When MgPtZn3 (space group Cmcm, orthorhombic) is calculated with DFT-r2SCAN, the hyperbolic window width is 0.00 eV and the avg. Im ε_inter for λ from 800 to 2500 nm is 49. We ran DFT-r2SCAN on Ce2N3Os (space group Immm, orthorhombic) and found that its hyperbolic window width is 0.48 eV and its avg. Im ε_inter for λ from 800 to 2500 nm is 25. When NiPtZn2 (space group P4/mmm) is calculated with DFT-r2SCAN, the hyperbolic window width is 0.00 eV and the avg. Im ε_inter for λ from 800 to 2500 nm is 18. We ran DFT-r2SCAN on C2GeSc4Sn (space group P-6m2, hexagonal) and found that its hyperbolic window width is 0.44 eV and its avg. Im ε_inter for λ from 800 to 2500 nm is 9.3. We ran DFT-r2SCAN on CaPt3Ge (space group P4mm) and found that its hyperbolic window width is 0.00 eV and its avg. Im ε_inter for λ from 800 to 2500 nm is 30. We ran DFT-r2SCAN on GaNb6Sn (space group Amm2, orthorhombic) and found that its hyperbolic window width is 0.00 eV and its avg. Im ε_inter for λ from 800 to 2500 nm is 52. We ran r2SCAN+rVV10 on BiPSi (space group P3m1, trigonal) and found that its hyperbolic window width is 1.32 eV and its avg. Im ε_inter for λ from 800 to 2500 nm is 0.72. We ran DFT-r2SCAN on CuIn3La3Rh2 (space group P-62m, hexagonal) and found that its hyperbolic window width is 0.00 eV and its avg. Im ε_inter for λ from 800 to 2500 nm is 34. When CuGe2Pr (space group Cmcm, orthorhombic) is calculated with DFT-r2SCAN, the hyperbolic window width is 0.00 eV and the avg. Im ε_inter for λ from 800 to 2500 nm is 40. When Bi2Hg (space group C2/c, monoclinic) is calculated with r2SCAN+rVV10, the hyperbolic window width is 0.00 eV and the avg. Im ε_inter for λ from 800 to 2500 nm is 27. When AlLa2Ni2 (space group C2/c, monoclinic) is calculated with DFT-r2SCAN, the hyperbolic window width is 0.00 eV and the avg. Im ε_inter for λ from 800 to 2500 nm is 47. When Ag5Mg3Sn (space group P63/mcm, hexagonal) is calculated with DFT-r2SCAN, the hyperbolic window width is 0.00 eV and the avg. Im ε_inter for λ from 800 to 2500 nm is 53. When Cu6HfZn5 (space group Cmmm, orthorhombic) is calculated with DFT-r2SCAN, the hyperbolic window width is 0.00 eV and the avg. Im ε_inter for λ from 800 to 2500 nm is 44. We ran DFT-r2SCAN on NbPt3Ta2 (space group Pmma, orthorhombic) and found that its hyperbolic window width is 0.00 eV and its avg. Im ε_inter for λ from 800 to 2500 nm is 48. When As3La4N2Sr2 (space group I4/mmm, tetragonal) is calculated with r2SCAN+rVV10, the hyperbolic window width is 0.44 eV and the avg. Im ε_inter for λ from 800 to 2500 nm is 1.0. When Ag3Zn2Al (space group Cmmm) is calculated with DFT-r2SCAN, the hyperbolic window width is 0.00 eV and the avg. Im ε_inter for λ from 800 to 2500 nm is 15.